First-principles data

## CaNi7O12 (space group Im-3)
r2SCAN meta-GGA results
density: 5.93 g/cm3
E_hull (compound itself excluded from the hull): 42 meV atom⁻¹
cohesive energy of the solid: 4.69 eV per atom
DOS(EF): 0.13 per eV per atom

## La2MgPd4Ga3 (space group P-4m2)
r2SCAN meta-GGA results
small-sphere absorption in water over the 400–700 nm range: 28 μm²/μm³
small-sphere absorption in water over the 700–1350 nm range: 5.1 μm²/μm³

## Cu2Mn3V(PO4)6 (space group P1)
r2SCAN+U results
saturation magnetization: 0.16 T

## In3Ga2As5 (space group C2), +2.4% biaxial strain parallel to (100), zero out-of-plane strain
r2SCAN meta-GGA results
calculated VBM–CBM gap: 0.00 eV

## La3YN4 (space group I-43m)
HSE06 hybrid DFT results
calculated VBM–CBM gap: 0.86 eV

## CaSn3 (space group Pm-3m), 119Sn Mössbauer spectrum
r2SCAN meta-GGA results
chemical isomer shift of tin relative to SnO2 or CaSnO3: 2.59 mm/s
electric quadrupole splitting at the tin nucleus: -1.06 mm/s
electric field gradient Vzz at Sn: 12.8 ×10²¹ V/m²
electric field gradient asymmetry η at the tin nucleus: 0.00

## holmium tetraboride (space group P4/mbm)
r2SCAN meta-GGA results
intraband plasma frequency: 3.40 eV
Fermi velocity vF (rms): 6.83 ×10⁵ m/s
product of resistivity and mean free path: 30.7 ×10⁻¹⁶ Ω m²
lowest plasma frequency ωp: 2.97 eV
Drude plasma energy (maximum over directions): 4.12 eV
figure of merit ρλ along the optimal transport axis: 21.0 ×10⁻¹⁶ Ω m²

## zinc-blende InSb (space group F-43m), electrons
HSE06 with spin–orbit coupling results
(S²σ/τ)_max at T = 300 K: 0.39 ×10¹⁰ W/(m K² s)
(S²σ/τ)_max at T = 600 K: 2.2 ×10¹⁰ W/(m K² s)
(S²σ/τ)_max at T = 900 K: 9.3 ×10¹⁰ W/(m K² s)